Task: estimate the r2SCAN result for AlCaGe (P6_3/mmc).
Answer: 450 nm reflectance 50 %, 550 nm reflectance 48 %, 633 nm reflectance 51 % and 650 nm reflectance 52 %

Task: estimate the r2SCAN result for V2Mn4Ga3C3 (C2/c).
Answer: 4p orbital population per Ga atom (occupied states) 2.3, occupied Ga 4p band centre relative to E_F -3.79 eV, 2p orbital population per C atom (occupied states) 3.4 and occupied C 2p band centre relative to E_F -4.65 eV

Task: estimate the r2SCAN result for Au4Fe (I4/mmm).
Answer: average Bader volume of Fe 10.9 Å3 and average Bader volume of Au 18.0 Å3

Q: What does r²SCAN+U give for RhFe3Zn2O8 (R-3m) (at 600 K)?
A: The 50% quantile of the κ_L-weighted phonon frequency distribution is 65 cm-1 and the 90% quantile of the κ_L-weighted phonon frequency distribution is 175 cm-1.